According to HSE, interstitial O in reidite (ZrSiO4) (space group I41/a) has a (2+/+) thermodynamic transition level above the valence band edge of 0.21 eV, a (2+/+) thermodynamic transition level below the conduction band edge of 5.77 eV, a (+/0) thermodynamic transition level above the valence band edge of 1.03 eV, a (+/0) thermodynamic transition level below the conduction band edge of 4.94 eV, a (0/2-) thermodynamic transition level above the valence band edge of 3.17 eV and a (0/2-) thermodynamic transition level below the conduction band edge of 2.81 eV.

At the HSE level, Ga on Ag's site in AgGaTeSe (space group Cc) (remark: further charges may be stable) shows a (2+/0) thermodynamic transition level above the valence band edge of 0.80 eV and a (2+/0) thermodynamic transition level below the conduction band edge of 0.50 eV.